Computed values

crystal	space group	method	remark	result
SrCu2Al	P6_3/mmc	GGA-PBEsol	-	net moment per formula unit 0.00 μB
VPd3	Pm-3m	r²SCAN	other calculations of this phase find no net moment	net magnetic moment per formula unit 1.50 μB
NaMgMn2O4	P-1	r2SCAN+U	-	magnetic moment per formula unit 0.00 μB
Ga4As2S3	Cmc2_1	r2SCAN+rVV10	-	magnetic moment 0.00 μB per formula unit
Fe6Ga2C	Fm-3m	r²SCAN	-	magnetic moment 0.00 μB/formula unit
FePt2Ni	P4/mmm	RPBE	-	magnetic moment per formula unit 4.45 μB
AgGaCl4	P-42c	r²SCAN	-	total magnetic moment 0.00 μB per formula unit
Zn8Ga15RuO32	R-3m	r2SCANh	the magnetic order is undecided	total magnetic moment per formula unit 1.00 μB